Crystal & Space group & Functional & Mean imaginary part of the interband dielectric function from 800 to 2500 nm \\
\hline
monoclinic Ca$_{4}$RuIr$_{2}$ & C2/m, monoclinic & r²SCAN & 9.5 \\
tetragonal ZrFeAl$_{5}$ & P4/mmm, tetragonal & r²SCAN & 25 \\
monoclinic VNi$_{4}$Ga & C2/m, monoclinic & r²SCAN & 45 \\
tetragonal SrPd$_{4}$Si$_{4}$ & P4$_{2}$/nmc, tetragonal & r²SCAN & 31 \\
orthorhombic Ba$_{5}$Pd$_{6}$ & Cmmm, orthorhombic & r²SCAN & 23 \\
orthorhombic FePdAu & Cmcm, orthorhombic & r²SCAN & 28 \\
SrAl3Ge & I4mm & r²SCAN & 22 \\
rhombohedral Sc$_{4}$Ni$_{2}$RuIn & R$\bar{3}$m, rhombohedral & r²SCAN & 35 \\
tetragonal La$_{2}$Pd$_{3}$SnGe$_{4}$ & P$\bar{4}$m2, tetragonal & r²SCAN & 30 \\
tetragonal La$_{4}$W$_{3}$N$_{10}$ & I4/mmm, tetragonal & r²SCAN & 10 \\
tetragonal Zr$_{2}$Cu$_{2}$SnSiAs$_{2}$ & P$\bar{4}$m2, tetragonal & r²SCAN & 29 \\
tetragonal Ti$_{4}$WCo$_{3}$ & P4/mmm, tetragonal & r²SCAN & 34 \\
Mg2Ag3Au4 & C2/m & r²SCAN & 43 \\
tetragonal VNi$_{4}$Pt$_{4}$ & I4/mmm, tetragonal & r²SCAN & 66 \\
tetragonal NiIr$_{4}$ZnGa$_{2}$ & P4/mmm, tetragonal & r²SCAN & 26 \\
Pd6GeSi2 & P-62m & r²SCAN & 18 \\